Mo2SiGe (Pmmm) was studied in HSE06, where its bulk modulus equals 201 GPa.
Within r²SCAN+rVV10, C10H8N2O5 (Ima2) is found to have an electron mass (along b) of 2.0 m_e and an electron mass (along a) of 3.2 m_e.
BiSbS3 (Pnma) was studied in HSE06 + SOC, where its undoped Seebeck coefficient (a, 900 K) equals -451 μV/K and its undoped Seebeck coefficient (b, 900 K) equals -541 μV/K.
BaGe3Si (I4mm) was studied in PBEsol, where its calculated band gap equals 0.00 eV.
Na2ZnSiTe4 (I-4) was studied in PBEsol (remark: doubtful: it relaxed to a cell whose proportions differ from the given one's by over 8%), where its calculated smallest direct gap equals 1.669 eV.
Within r2SCAN, the magnesium vanadium oxide MgV2O6 (C2/m) is found to have a strongest infrared line of 562 cm-1, a strongest infrared line's intensity of 3518 km/mol, a total infrared intensity of 9202 km/mol and a highest polar longitudinal frequency of 1068 cm-1.
Within rev-vdW-DF2, aragonite-type SrCO3 is found to have an elastic constant C33 of 104 GPa, an elastic constant C44 of 37.2 GPa and an elastic constant C66 of 26.7 GPa.
the Au-Ag-In compound Au2AgIn (P4/mmm) was studied in PET-MAD-S 1.6 (machine-learned potential), where its volume equals 18.9 Å³ per atom.
Within r²SCAN+rVV10, the (013) surface of KU2Se6 (Immm) (ending in Se over Se and Se) is found to have a tensile surface stress averaged over directions of 0.9 N/m.
Within SevenNet-l3i5 (machine-learned potential), the Cr-Pt compound Cr2Pt3 (I4/mmm) is found to have a bulk modulus of 180 GPa.
Within r2SCAN, MgAu2In2 (Pmmn) is found to have a colour CIELAB (L*) of 84, a colour CIELAB (a*) of 2, a colour CIELAB (b*) of 1 and a colour CIELAB (C*) of 3.
Y2MgRu3 (P63/mmc) was studied in r2SCAN, where its permittivity at 633 nm (ε1) equals -2.7 and its permittivity at 633 nm (ε2) equals 23.
Cu2FeGeS4 (Pmn21) was studied in r2SCAN, where its gap slope with pressure equals -4.4 meV/GPa, its calculated gap slope with log volume equals 0.36 eV, its calculated least direct gap slope with log volume equals 0.36 eV, its log moment slope with log volume equals 0.20 and its hydrostatic bulk modulus equals 81.0 GPa.
Within r2SCAN, CuInGa3 (P21/m) is found to have a colour CIELAB (L*) of 93, a colour CIELAB (a*) of 0.00, a colour CIELAB (b*) of 0.00 and a colour CIELAB (C*) of 0.00.
the Ta-W-Mo compound Ta3W2Mo (Cmmm) was studied in r2SCAN, where its mean Bader charge (Ta) equals 0.65 e, its mean Bader charge (W) equals -0.74 e and its mean Bader charge (Mo) equals -0.48 e.
the Sr-Cu compound SrCu (Pnma) was studied in r2SCAN, where its width of hyperbolic range equals 0.00 eV and its mean interband ε2 from 800 to 2500 nm equals 34.
Within r2SCAN, the copper silicide Cu3Si (Pmmm) is found to have an interband ε2 (0.5 eV) of 41, an interband ε2 (0.75 eV) of 46, an interband ε2 (1 eV) of 32, an interband ε2 (1.25 eV) of 22, an interband ε2 (1.5 eV) of 20 and an interband ε2 (2 eV) of 14.
Within r2SCAN, Sc4C2Se (Cmcm) is found to have an electrons per atom (filled shells, Sc 3d) of 1.8, a band centre from the Fermi level (filled shells, Sc 3d) of -2.58 eV, an electrons per atom (filled shells, C 2p) of 3.5, a band centre from the Fermi level (filled shells, C 2p) of -2.35 eV, an electrons per atom (filled shells, Se 4p) of 4.7 and a band centre from the Fermi level (filled shells, Se 4p) of -5.06 eV.
Hf2I3Br3 (P-62m) was studied in r²SCAN+rVV10, where its field gradient Vzz (Hf) equals -29.8 ×10²¹ V/m², its field gradient's asymmetry (Hf) equals 0.00, its quadrupole coupling size (Hf) equals 2427 MHz, its highest NQR line (Hf) equals 520 MHz, its field gradient Vzz (I) equals 15.7 ×10²¹ V/m² and its field gradient's asymmetry (I) equals 0.90.
the niobium gallium carbide Nb3GaC2 (P63/mmc) was studied in PET-OMAD-S (machine-learned potential), where its shear modulus (Hill average) equals 106.0 GPa, its Young's modulus (Hill average) equals 267.8 GPa, its elastic constant C11 equals 307.6 GPa, its elastic constant C12 equals 102.3 GPa, its elastic constant C13 equals 145.6 GPa and its elastic constant C33 equals 296.2 GPa.
the Mg-Nb-Rh compound MgNb5Rh6 (P2/m) was studied in r2SCAN, where its field gradient Vzz (Mg) equals -0.56 ×10²¹ V/m², its field gradient's asymmetry (Mg) equals 0.63, its quadrupole coupling size (Mg) equals 2.71 MHz and its highest NQR line (Mg) equals 0.763 MHz.
the copper fluoride CuF2 (Cmmm) was studied in r²SCAN+U, where its mean Bader basin volume (Cu) equals 9.1 Å³ and its mean Bader basin volume (F) equals 13.1 Å³.
the tantalum molybdenum sulfide TaMo4S10 (P1) was studied in r²SCAN+rVV10, where its states at Fermi level with spin-orbit coupling equals 0.21 per eV per atom.
Sn2VF8 (C2/m) was studied in r²SCAN+U+rVV10, where its volume equals 15.0 Å³ per atom.